formula	space group	method	E above hull [meV atom⁻¹]	ρ_calc [g/cm3]	formation enthalpy with spin-orbit coupling [eV/atom]
F6 K2 Mn1 Sn1	R3̄, rhombohedral	r2SCAN+U	95	3.64	-2.781